Simulation summary

| Compound | Space group | Method | Result |
|---|---|---|---|
| RbI | Cmcm | DFT-PBE | cell volume (Z = 4) 390.6 Å³ |
| MgZn | Pm-3m | DFT-r2SCAN | volume of the conventional unit cell (2 atoms) 34.72 Å³; volume per atom 17.36 Å³ |
| HfZrAl | P63/mmc | DFT (LDA) | unit-cell volume 114.9 Å³; number of atoms in the cell 6 |
| TiNi4Te | F-43m, no. 216 | DFT-r2SCAN | conventional cell volume 313.0 Å³; number of formula units Z 4 |
| PdIn2SiSe6 | P-1, no. 2 | r2SCAN+rVV10 | cell volume 2090 Å³; number of formula units Z 8; volume per atom 26.12 Å³ |
| Ta2Nb2GeP7 | P1, no. 1 | DFT-PBEsol | conventional cell volume 190.4 Å³; number of atoms in the cell 12 |
| TiSnPtSe6 | P312, no. 149 | r2SCAN+rVV10 | unit cell volume 218.0 Å³; number of formula units Z 1 |
| Pt2Si | Pnma, no. 62 | DFT-PBE | unit cell volume (Z = 4) 179.9 Å³; volume per atom 14.99 Å³ |